cubic MgO2 (Pa-3)
functional: GGA-PBEsol
compression modulus: 139 GPa